Calculated properties

Crystal  Space group  Functional  Unit-cell volume (10 atoms) [Å³]
TaGaBa2O6  P4/mmm  GGA-PBE  136.3